DFT results

## TiIr2O7 (Pnna)
r²SCAN+rVV10 results
unit cell volume (40 atoms): 418.8 Å³

## In2BiSb (P21/m)
MACE-MPA-0 (machine-learned potential) results
volume of the unit cell: 251.8 Å³
number of formula units Z: 2

## face-centered cubic zirconium
DFT (r2SCAN) results
volume of the unit cell (4 atoms): 93.36 Å³

## TiO(IO3)2 (Cmc21)
r²SCAN+rVV10 results
unit-cell volume: 589.2 Å³
number of atoms in the cell: 40
volume per atom: 14.73 Å³

## ZrTiSb (P4/nmm)
PET-MAD-S 1.6 (machine-learned potential) results
unit cell volume (Z = 2): 124.4 Å³

## Ti4In3 (P6/mmm)
DFT (r2SCAN) results
conventional cell volume (7 atoms): 133.5 Å³
volume per atom: 19.07 Å³

## MgCdZnS3 (P3m1)
DFT (PBE) results
unit cell volume (6 atoms): 138.3 Å³
volume per atom: 23.05 Å³

## cubic HfO2 (Fm-3m)
MACE-MPA-0 (machine-learned potential) results
volume of the conventional unit cell (12 atoms): 130.5 Å³

## TaCo (Pm-3m)
DFT (PBEsol) results
remark: not the ground state
unit cell volume (2 atoms): 28.09 Å³

## Sr2C3 (C2/m)
DFT (r2SCAN) results
unit cell volume: 173.9 Å³
number of formula units Z: 2

## CoIr4Al5 (P4/mmm)
DFT (r2SCAN) results
unit cell volume (10 atoms): 130.3 Å³

## PrAuPb (P63/mmc)
DFT (r2SCAN) results
conventional cell volume (6 atoms): 161.2 Å³

## In3Mo15Se19 (P21/m)
DFT (r2SCAN) results
unit cell volume: 1675 Å³
number of formula units Z: 2

## MgTiAuPt (F-43m)
OFR2 results
unit cell volume: 257.4 Å³
number of atoms in the cell: 16
volume per atom: 16.08 Å³

## CaAu6Sn (P-1)
DFT (r2SCAN) results
volume of the conventional unit cell: 163.3 Å³
number of formula units Z: 1

## Tl3NpSb3Se8 (R-3m)
r²SCAN+rVV10 results
unit cell volume (hexagonal axes): 1345 Å³
number of formula units Z: 3
volume per atom: 29.89 Å³

## CuCrBr4 (P2/m)
vdW-DF2 results
unit-cell volume: 166.1 Å³
number of formula units Z: 1

## carbon (R-3m)
GFN1-xTB (tight binding) results
unit cell volume (hexagonal axes): 104.4 Å³
number of atoms in the cell: 12

## lead diselenide (I4/mcm)
r²SCAN+rVV10 results
cell volume V (Z = 4): 321.0 Å³
volume per atom: 26.75 Å³

## pentatitanium trisilicide (P63/mcm)
DFT (r2SCAN) results
volume of the conventional unit cell: 245.4 Å³
number of atoms in the cell: 16

## PdIr3Ge2 (P-6m2)
DFT (r2SCAN) results
cell volume V: 86.86 Å³
number of formula units Z: 1

## BaSrIrAl (Cm)
DFT (r2SCAN) results
unit-cell volume (8 atoms): 281.3 Å³

## NbMnCoGa (F-43m)
DFT (PBEsol) results
unit cell volume (16 atoms): 202.6 Å³
volume per atom: 12.66 Å³

## MgYCu3Ag (R3m)
PET-OMAD-S (machine-learned potential) results
cell volume (hexagonal axes): 290.8 Å³
number of formula units Z: 3
volume per atom: 16.16 Å³